Simulation summary

Sr4Pd2Ag3 [C2/m] by r2SCAN -> permittivity at 633 nm (ε1) -7.4, permittivity at 633 nm (ε2) 8.5
strontium rhodium palladium silicide (SrRhPdSi2) [I-4m2] by r2SCAN -> permittivity at 633 nm (ε1) -4.3, permittivity at 633 nm (ε2) 9.8
Ti5WGa4 intermetallic [P4/mmm] by r2SCAN -> permittivity at 633 nm (ε1) 2.7, permittivity at 633 nm (ε2) 26
CaAu5In intermetallic [I-4m2] by r2SCAN -> permittivity at 633 nm (ε1) -11, permittivity at 633 nm (ε2) 22
ScMgRh2 intermetallic [P4/mmm] by r2SCAN -> permittivity at 633 nm (ε1) -6.2, permittivity at 633 nm (ε2) 14
TlBa4Bi3O12 [C2/m] by r2SCAN -> permittivity at 633 nm (ε1) 2.3, permittivity at 633 nm (ε2) 2.2
strontium platinum germanide (SrPt3Ge) [I4mm] by r2SCAN -> permittivity at 633 nm (ε1) -2.2, permittivity at 633 nm (ε2) 23
Pd2MnAl [P4/mmm] by r2SCAN -> permittivity at 633 nm (ε1) -1.3, permittivity at 633 nm (ε2) 13
rhodium indium germanide (RhIn6Ge2) [P-62m] by r2SCAN -> permittivity at 633 nm (ε1) -18, permittivity at 633 nm (ε2) 34
PdCu6 intermetallic [R-3m] by r2SCAN -> permittivity at 633 nm (ε1) -12, permittivity at 633 nm (ε2) 12
iridium gold antimonide (IrAuSb4) [P2_1/c] by r2SCAN -> permittivity at 633 nm (ε1) 8.1, permittivity at 633 nm (ε2) 35
Hf2Mn intermetallic [P-3m1] by r2SCAN -> permittivity at 633 nm (ε1) -4.5, permittivity at 633 nm (ε2) 21